Simulation summary

Crystal  Symmetry  Theory  Result
Sc5Co4Ag  P4/mmm  DFT-r2SCAN  C11 180 GPa; C12 48.1 GPa; C13 58.1 GPa; C33 163 GPa; C44 54.5 GPa; C66 54.8 GPa
C4H4O6Pb  P212121, No. 19  r2SCAN+rVV10  C44 21.1 GPa; C55 19.4 GPa; C66 38.3 GPa
RbAuCl4  C2/c  r2SCAN+rVV10  C11 23.6 GPa; C12 10.7 GPa; C13 12.2 GPa; C22 21.5 GPa; C23 13.3 GPa; C33 22.3 GPa
potassium cyanamide (K2CN2)  C2/m, No. 12  DFT-r2SCAN  C11 65.2 GPa; C12 12.4 GPa; C13 27.4 GPa; C22 65.3 GPa; C23 14.9 GPa; C33 71.7 GPa
CaIn4SnS8  R3m  r2SCAN+rVV10  C11 85.9 GPa; C12 54.1 GPa; C13 53.3 GPa; C33 78.5 GPa; C44 8.0 GPa; C14 7.0 GPa
Sr3Mn2VO9  P2/c  r2SCAN+U  C44 92.4 GPa; C55 92.8 GPa; C66 65.0 GPa; C15 12.3 GPa; C25 28.0 GPa; C35 -6.5 GPa
tetragonal Pr2MoO6  I41/acd, No. 142  DFT-r2SCAN  C11 179 GPa; C12 59.6 GPa; C13 79.0 GPa; C33 205 GPa; C44 49.1 GPa; C66 41.1 GPa
BaWTeO5F2  P21/c  DFT-r2SCAN  C44 42.4 GPa; C55 21.8 GPa; C66 21.2 GPa; C15 1.9 GPa; C25 -0.6 GPa; C35 -18.2 GPa
YMg3Ag  P21/m  DFT-r2SCAN  C46 9.3 GPa
Sc2Ir3Si  R-3m  DFT-r2SCAN  C11 385 GPa; C12 120 GPa; C13 131 GPa; C33 376 GPa; C44 61.4 GPa; C14 9.9 GPa
ordered CsBr0.2Cl0.8  I4/m, No. 87  r2SCAN+rVV10  C16 7.1 GPa
Al6 Sc1 Y1  P-6m2, No. 187  DFT-r2SCAN  C11 113 GPa; C12 54.0 GPa; C13 56.6 GPa; C33 168 GPa; C44 79.7 GPa
Ba2 Fe1 O9 V2  P21/m, No. 11  r2SCAN+U  C11 61.9 GPa; C12 50.3 GPa; C13 23.5 GPa; C22 118 GPa; C23 48.8 GPa; C33 125 GPa
Ce1 F4 K1  Pnma, No. 62  r2SCAN+U  C44 22.2 GPa; C55 29.6 GPa; C66 33.3 GPa
Ag5 Bi1 F8  I-4, No. 82  DFT-r2SCAN  C11 75.0 GPa; C12 51.4 GPa; C13 54.9 GPa; C33 102 GPa; C44 -0.4 GPa; C66 1.4 GPa
Se12 V7  C2/m, No. 12  r2SCAN+rVV10  C11 134 GPa; C12 25.3 GPa; C13 17.9 GPa; C22 129 GPa; C23 18.0 GPa; C33 68.7 GPa
Ag1 Al8 Pd2  C2/m, No. 12  DFT-r2SCAN  C46 -7.0 GPa
Al2 Cu1 Ti1  P4/mmm, No. 123  DFT-r2SCAN  C11 214 GPa; C12 85.3 GPa; C13 87.6 GPa; C33 197 GPa; C44 107 GPa; C66 96.2 GPa
Eu5 O12 Ru2  C2/m, No. 12  DFT-r2SCAN  C44 49.4 GPa; C55 62.4 GPa; C66 56.2 GPa; C15 5.5 GPa; C25 -5.5 GPa; C35 2.8 GPa
H1 O5 Rb5 Si1  C2/m, No. 12  DFT-r2SCAN  C46 0.0 GPa
Ag5 Ca3  P-62m, No. 189  DFT-r2SCAN  C11 80.4 GPa; C12 40.3 GPa; C13 38.7 GPa; C33 56.7 GPa; C44 24.2 GPa
Ag2 Ba1 Se4 Sn1  Ama2, No. 40  r2SCAN+rVV10  C11 78.3 GPa; C12 27.9 GPa; C13 34.8 GPa; C22 52.9 GPa; C23 20.4 GPa; C33 70.2 GPa
In1 Ni1 O6 Sr3  C2/c, No. 15  r2SCAN+U  C11 221 GPa; C12 74.3 GPa; C13 88.3 GPa; C22 199 GPa; C23 61.6 GPa; C33 209 GPa
Ca4 Co3 Ni1 O24 Si8  P1, No. 1  r2SCAN+U  C24 -13.4 GPa; C25 -5.0 GPa; C26 8.6 GPa; C34 -15.0 GPa; C35 -8.3 GPa; C36 5.3 GPa